Simulation summary

compound	space group	case	functional	result
orthorhombic Fe<sub>2</sub>Mo<sub>3</sub>O<sub>12</sub>	-	-	r²SCAN+U	electron effective mass along the b axis 14 mₑ; electron effective mass along a 26 mₑ; electron effective mass along c 38 mₑ
C2 Ge1 Ta4 Zn1	P-6m2	-	DFT-r2SCAN	atomic volume 14.2 Å3/atom
NaTa<sub>3</sub>O<sub>8</sub> (sodium tantalum oxide)	Ibam	Ta antisite on the Na site	DFT-HSE06	(4+/3+) CTL above the VBM 3.65 eV; (4+/3+) CTL below the CBM 0.58 eV
C<sub>6</sub>H<sub>6</sub>N<sub>4</sub>O<sub>3</sub>Pb	P2<sub>1</sub>/c	-	r²SCAN+rVV10 shifted to the HSE06 gap	direct absorption edge (α = 1 μm⁻¹) 3.18 eV; theoretical absorption onset relative to the band gap 0.05 eV; direct absorption edge (α = 10 μm⁻¹) 4.52 eV; α<sub>dir</sub>(589 nm) 0.00 per μm; limiting efficiency of a 0.5-micrometre-thick solar cell based on the direct absorption spectrum 2.3 %
Ca1 Mn2 O9 P2	Pnma	-	DFT-HSE06	theoretical smallest direct band-gap energy E<sub>g</sub>,dir 2.35 eV
C2 Fe1 N7 Sr6	P2<sub>1</sub>2<sub>1</sub>2	300 K	DFT-r2SCAN	median heat-carrier MFP 11 nm; median heat-carrier speed 2.4 km s⁻¹; median phonon lifetime (heat-carrying modes) 4.4 ps
Ag3 As2 O8	P2<sub>1</sub>/c	-	DFT-r2SCAN	mean Ag Bader volume 16.7 Å³; mean As Bader volume 7.8 Å³; mean O Bader volume 13.8 Å³
L11 PdAg	-	-	DFT-r2SCAN	Pd-site V<sub>zz</sub> -0.96 ×10²¹ V/m²; Pd-site field-gradient asymmetry parameter 0.00; absolute value of the nuclear quadrupole coupling constant of palladium 15.3 MHz; highest Pd NQR frequency 4.59 MHz; Ag-site V<sub>zz</sub> -3.26 ×10²¹ V/m²; Ag-site field-gradient asymmetry parameter 0.00